| compound | functional | remark | result |
|---|---|---|---|
| Pmmn TaNi3(100) on Fd-3m LiZn(111), fit 3 | r2SCAN+rVV10 | - | work of separation 2.40 J/m²; shortest distance across 2.32 Å; contact potential 2.09 eV |
| P-3m1 SrMg2N2(0001) on P63mc ZnO(10-10) | r2SCAN+rVV10 | - | work of separation 1.67 J/m²; shortest distance across 2.01 Å; interface dipole -1.65 eV |
| cubic Au(111)/orthorhombic GdAlO3(100), lattice match 3 | r2SCAN+rVV10 | this method failed a lab check: work of separation | work of separation 1.04 J/m² |
| rhombohedral Ga7Te10(01-12)/cubic GaAs(110) | r2SCAN+rVV10 | - | work of separation 0.448 J/m²; shortest distance across 2.42 Å |
| Cmc21 K2Se3(010) on Fm-3m NaCl(100) | r2SCAN+rVV10 | - | work of separation 0.318 J/m²; shortest distance across 2.99 Å; interface dipole -0.636 eV |
| RuAl(110) on CaZrO3(001) (orthorhombic perovskite structure) | r2SCAN+rVV10 | this method failed a lab check: a work of adhesion's change between two substrates | work of separation 1.47 J/m²; work of adhesion (at most twice the metal's surface energy) 1.47 J/m²; contact angle 117 degrees |
| rhombohedral RbIO3(11-20)/tetragonal SnO2(110) | r2SCAN+rVV10 | - | work of separation 0.806 J/m²; shortest distance across 2.07 Å; interface dipole -1.09 eV |
| cubic LaBi(100)/trigonal Si3N4(10-10) | r2SCAN+rVV10 | this method failed a lab check: work of separation | work of separation 1.58 J/m² |
| P63/mmc C(0001) on Fm-3m TaN(100) | r2SCAN+rVV10 | - | work of separation 0.634 J/m²; shortest distance across 2.87 Å; contact potential 1.27 eV |
| tetragonal ZnGeP2(101)/tetragonal CuInS2(101), lattice match 2 | r2SCAN+rVV10 | - | work of separation 1.13 J/m²; shortest distance across 2.19 Å; interface dipole -0.16 eV |
| Pmc21 ScAlN2(010) [wurtzite (10-10)] on R-3c AlF3(01-12), fit 3 | r2SCAN+rVV10 | - | work of separation 0.918 J/m²; shortest distance across 2.06 Å; interface dipole -1.16 eV |
| cubic LaSe(100)/cubic MgO(100) | r2SCAN+rVV10 | this method failed a lab check: work of separation | work of separation 0.603 J/m² |
| cubic Mg3NF3(100)/InSe(0001) [P6_3/mmc] | r2SCAN+rVV10 | - | work of separation 0.295 J/m²; shortest distance across 3.17 Å; interface dipole -0.326 eV |
| Fm-3m CdF2(110) on Pm-3m Sr3BiN(110) | r2SCAN+rVV10 | - | work of separation 1.52 J/m²; shortest distance across 2.30 Å; interface dipole 1.79 eV |
| cubic PrB6(111)/orthorhombic GeSe(100) | r2SCAN+rVV10 | this method failed a lab check: work of separation | work of separation 0.606 J/m² |
| cubic BaNbO3(111)/rhombohedral Ga2O3(0001) | r2SCAN+rVV10 | this method failed a lab check: work of separation | work of separation 2.32 J/m² |